Q: What does r2SCAN+U give for Cs<sub>3</sub>F<sub>9</sub>Fe<sub>2</sub> (P6<sub>3</sub>/mmc)?
A: The energy above hull is 0.0 meV/atom and the density is 4.40 g/cm³.

Q: What does r²SCAN give for LiNbO<sub>2</sub> (R3m)?
A: The energy above hull is 26 meV/atom, the cohesive energy is 6.00 eV/atom and the density is 5.69 g/cm³.

Task: estimate the r2SCAN+U result for BrF<sub>4</sub>LiU (C2/m).
Answer: energy above hull 35 meV/atom and density 5.28 g/cm³

Task: estimate the r2SCAN+rVV10 result for AsBaISr (R3m).
Answer: energy above hull 5 meV/atom, cohesive energy 3.90 eV/atom, density 4.63 g/cm³ and formation energy with spin-orbit coupling -1.720 eV/atom